Calculated properties

Ba6SbSe4 (Cmcm, No. 63) by r2SCAN+rVV10 → convex hull distance ΔE_hull 34 meV per atom, E_coh per atom 4.46 eV/atom, electronic density of states at the Fermi level N(EF) 0.12 per eV per atom, band value of the electronic specific heat coefficient 3.1 mJ/(mol K²), mass per unit volume 4.88 g/cm³, ΔHf (incl. SOC) -2.015 eV/atom
Ba3GaO (Pm-3m) by r2SCAN+rVV10 → convex hull distance ΔE_hull 22 meV per atom, E_coh per atom 3.84 eV/atom, electronic density of states at the Fermi level N(EF) 0.70 per eV per atom, band value of the electronic specific heat coefficient 8.20 mJ/(mol K²), mass per unit volume 5.25 g/cm³
ScNi5Al2 (I4/mmm) by r2SCAN meta-GGA → convex hull distance ΔE_hull 21 meV per atom, E_coh per atom 4.84 eV/atom, electronic density of states at the Fermi level N(EF) 0.33 per eV per atom, band value of the electronic specific heat coefficient 6.24 mJ/(mol K²), mass per unit volume 6.72 g/cm³
IrIn8Bi2 (P-1, No. 2) by r2SCAN meta-GGA → convex hull distance ΔE_hull 70 meV per atom, E_coh per atom 2.87 eV/atom, electronic density of states at the Fermi level N(EF) 0.36 per eV per atom, band value of the electronic specific heat coefficient 9.3 mJ/(mol K²), mass per unit volume 8.47 g/cm³, ΔHf (incl. SOC) -0.064 eV/atom
ScTiCu4Al2 (I41/amd, No. 141) by r2SCAN meta-GGA → convex hull distance ΔE_hull 0.0 meV per atom, E_coh per atom 4.33 eV/atom, electronic density of states at the Fermi level N(EF) 0.27 per eV per atom, band value of the electronic specific heat coefficient 5.20 mJ/(mol K²), mass per unit volume 5.96 g/cm³
Ni2Pt8Ge (C2/m) by r2SCAN meta-GGA → convex hull distance ΔE_hull 83 meV per atom, E_coh per atom 5.44 eV/atom, electronic density of states at the Fermi level N(EF) 0.74 per eV per atom, band value of the electronic specific heat coefficient 19.1 mJ/(mol K²), mass per unit volume 18.07 g/cm³, ΔHf (incl. SOC) -0.090 eV/atom
Y3In (Immm, No. 71) by r2SCAN meta-GGA → convex hull distance ΔE_hull 45 meV per atom, E_coh per atom 4.02 eV/atom, electronic density of states at the Fermi level N(EF) 0.84 per eV per atom, band value of the electronic specific heat coefficient 7.96 mJ/(mol K²), mass per unit volume 5.30 g/cm³
Sr2RuNbO6 (I4/m) by r2SCAN meta-GGA → convex hull distance ΔE_hull 7 meV per atom, E_coh per atom 6.03 eV/atom, electronic density of states at the Fermi level N(EF) 0.27 per eV per atom, band value of the electronic specific heat coefficient 6.3 mJ/(mol K²), mass per unit volume 6.15 g/cm³
Ra2LuReO6 (Fm-3m) by r2SCAN meta-GGA → convex hull distance ΔE_hull 0.0 meV per atom, E_coh per atom 6.04 eV/atom, electronic density of states at the Fermi level N(EF) 0.43 per eV per atom, band value of the electronic specific heat coefficient 10.2 mJ/(mol K²), mass per unit volume 10.19 g/cm³, ΔHf (incl. SOC) -2.846 eV/atom
BaNi2In9 (P6/mmm, No. 191) by r2SCAN meta-GGA → convex hull distance ΔE_hull 46 meV per atom, E_coh per atom 3.01 eV/atom, electronic density of states at the Fermi level N(EF) 0.41 per eV per atom, band value of the electronic specific heat coefficient 11.8 mJ/(mol K²), mass per unit volume 7.41 g/cm³
KCdPu2Br8 (P2/m, No. 10) by r2SCAN+rVV10 → convex hull distance ΔE_hull 99 meV per atom, E_coh per atom 3.46 eV/atom, electronic density of states at the Fermi level N(EF) 0.52 per eV per atom, band value of the electronic specific heat coefficient 14.8 mJ/(mol K²), mass per unit volume 5.17 g/cm³, ΔHf (incl. SOC) -1.631 eV/atom
Mg3PdAu12 (P4/mmm, No. 123) by r2SCAN meta-GGA → convex hull distance ΔE_hull 24 meV per atom, E_coh per atom 3.46 eV/atom, electronic density of states at the Fermi level N(EF) 0.28 per eV per atom, band value of the electronic specific heat coefficient 10.6 mJ/(mol K²), mass per unit volume 15.38 g/cm³, ΔHf (incl. SOC) -0.328 eV/atom
NbZnAl (Imma, No. 74) by r2SCAN meta-GGA → convex hull distance ΔE_hull 0.0 meV per atom, E_coh per atom 4.24 eV/atom, electronic density of states at the Fermi level N(EF) 0.12 per eV per atom, band value of the electronic specific heat coefficient 0.81 mJ/(mol K²), mass per unit volume 6.76 g/cm³
ScCu6Zn6 (Immm) by r2SCAN meta-GGA → convex hull distance ΔE_hull 12 meV per atom, E_coh per atom 2.96 eV/atom, electronic density of states at the Fermi level N(EF) 0.43 per eV per atom, band value of the electronic specific heat coefficient 13.0 mJ/(mol K²), mass per unit volume 7.75 g/cm³
Y2Mn2B2C (C2/m, No. 12) by r2SCAN meta-GGA → convex hull distance ΔE_hull 67 meV per atom, E_coh per atom 5.35 eV/atom, electronic density of states at the Fermi level N(EF) 0.44 per eV per atom, band value of the electronic specific heat coefficient 7.28 mJ/(mol K²), mass per unit volume 5.51 g/cm³
La2CuZn2 (C2/m, No. 12) by r2SCAN meta-GGA → convex hull distance ΔE_hull 18 meV per atom, E_coh per atom 3.23 eV/atom, electronic density of states at the Fermi level N(EF) 0.72 per eV per atom, band value of the electronic specific heat coefficient 8.50 mJ/(mol K²), mass per unit volume 6.77 g/cm³